Computed values

According to r²SCAN, monoclinic Ca2HfZrN4 [#10] has a 50 K vibrational entropy of 7.2 J/(mol K), a 100 K vibrational entropy of 32.8 J/(mol K), a 200 K vibrational entropy of 96.8 J/(mol K), a 298 K vibrational entropy of 153.6 J/(mol K), a 600 K vibrational entropy of 276.0 J/(mol K) and a 1000 K vibrational entropy of 374.4 J/(mol K).
At the r²SCAN level, kesterite Ag2ZnGeSe4 shows a 50 K vibrational entropy of 65.6 J/(mol K), a 100 K vibrational entropy of 144.8 J/(mol K), a 200 K vibrational entropy of 259.2 J/(mol K), a 298 K vibrational entropy of 333.6 J/(mol K), a 600 K vibrational entropy of 469.6 J/(mol K) and a 1000 K vibrational entropy of 571.2 J/(mol K).
At the r²SCAN+U level, Na3CrCl6 [P-31c] shows a 50 K vibrational entropy of 41 J/(mol K), a 100 K vibrational entropy of 119 J/(mol K), a 200 K vibrational entropy of 251 J/(mol K), a 298 K vibrational entropy of 342 J/(mol K), a 600 K vibrational entropy of 510 J/(mol K) and a 1000 K vibrational entropy of 636 J/(mol K).
At the r²SCAN level, hexagonal tellurium trioxide (TeO3) [#182] shows a 50 K vibrational entropy of 2.0 J/(mol K), a 100 K vibrational entropy of 10.8 J/(mol K), a 200 K vibrational entropy of 36.4 J/(mol K), a 298 K vibrational entropy of 61.2 J/(mol K), a 600 K vibrational entropy of 118.4 J/(mol K) and a 1000 K vibrational entropy of 166.4 J/(mol K). In the lab, TeO3 (R-3c) shows a standard entropy of 63.48 J/(mol K) (298 K).
According to r²SCAN, monoclinic SrSnGeO5 [#15] has a 50 K vibrational entropy of 12.0 J/(mol K), a 100 K vibrational entropy of 43.2 J/(mol K), a 200 K vibrational entropy of 108.0 J/(mol K), a 298 K vibrational entropy of 162.4 J/(mol K), a 600 K vibrational entropy of 281.6 J/(mol K) and a 1000 K vibrational entropy of 377.6 J/(mol K).
At the r²SCAN+U level, triclinic V2(PO4)3 [#2] shows a 50 K vibrational entropy of 15 J/(mol K), a 100 K vibrational entropy of 58 J/(mol K), a 200 K vibrational entropy of 160 J/(mol K), a 298 K vibrational entropy of 255 J/(mol K), a 600 K vibrational entropy of 479 J/(mol K) and a 1000 K vibrational entropy of 675 J/(mol K).
At the r²SCAN+rVV10 level, monoclinic SnTeSe4 [#12] shows a 50 K vibrational entropy of 38.4 J/(mol K), a 100 K vibrational entropy of 100.2 J/(mol K), a 200 K vibrational entropy of 189.0 J/(mol K), a 298 K vibrational entropy of 246.0 J/(mol K), a 600 K vibrational entropy of 348.6 J/(mol K) and a 1000 K vibrational entropy of 424.8 J/(mol K).
At the r²SCAN+rVV10 level, orthorhombic K2PrCl5 [#62] shows a 50 K vibrational entropy of 40.0 J/(mol K), a 100 K vibrational entropy of 115.2 J/(mol K), a 200 K vibrational entropy of 229.6 J/(mol K), a 298 K vibrational entropy of 304.8 J/(mol K), a 600 K vibrational entropy of 440.8 J/(mol K) and a 1000 K vibrational entropy of 541.6 J/(mol K).
At the r²SCAN+rVV10 level, cubic LiCdSb [#216] shows a 50 K vibrational entropy of 18.6 J/(mol K), a 100 K vibrational entropy of 45.9 J/(mol K), a 200 K vibrational entropy of 87.6 J/(mol K), a 298 K vibrational entropy of 114.9 J/(mol K), a 600 K vibrational entropy of 165.9 J/(mol K) and a 1000 K vibrational entropy of 203.7 J/(mol K).
According to r²SCAN+rVV10, monoclinic Rb3BS3 [#14] has a 50 K vibrational entropy of 50.4 J/(mol K), a 100 K vibrational entropy of 116.9 J/(mol K), a 200 K vibrational entropy of 205.1 J/(mol K), a 298 K vibrational entropy of 263.9 J/(mol K), a 600 K vibrational entropy of 377.3 J/(mol K) and a 1000 K vibrational entropy of 464.1 J/(mol K).
At the r²SCAN level, monoclinic Cu2HgSiSe3S [#8] shows a 50 K vibrational entropy of 50.4 J/(mol K), a 100 K vibrational entropy of 119.2 J/(mol K), a 200 K vibrational entropy of 224.0 J/(mol K), a 298 K vibrational entropy of 295.2 J/(mol K), a 600 K vibrational entropy of 428.8 J/(mol K) and a 1000 K vibrational entropy of 529.6 J/(mol K).
According to r²SCAN, orthorhombic YMoN3 [#40] has a 50 K vibrational entropy of 7.0 J/(mol K), a 100 K vibrational entropy of 25.0 J/(mol K), a 200 K vibrational entropy of 64.0 J/(mol K), a 298 K vibrational entropy of 97.0 J/(mol K), a 600 K vibrational entropy of 170.0 J/(mol K) and a 1000 K vibrational entropy of 230.0 J/(mol K).